Computed values

[r2SCAN+U] YVO3 in C2/c: magnetic moment per atom = 0.00 μ_B/atom